Calculated properties

1. In3Al4As4P3 in R3m: GGA-PBEsol unit-cell volume (hexagonal axes, Z = 3) 1006 Å³
2. Ba₃SrN₄Cl₂ in P1, #1: PET-OMat-S (machine-learned potential) unit-cell volume 235.4 Å³, number of atoms in the cell 10, volume per atom 23.54 Å³
3. Cu₂ZnHfS₄ in Pmn2₁, #31: r²SCAN cell volume (Z = 2) 315.9 Å³
4. CdSn₂GeSe₄ in R3m, #160: r²SCAN unit cell volume (hexagonal axes, Z = 3) 654.2 Å³